Computed values

[r2SCAN] ZnPd₂Cu (Fm3̄m, no. 225): ρ = 10.51 g cm⁻³, average nearest-neighbor distance ⟨dNN⟩ = 2.598 angstrom, lattice parameter along the a axis = 6.001 angstrom, mean distance d_avg of the 8 nearest atoms from the Zn site = 2.598 angstrom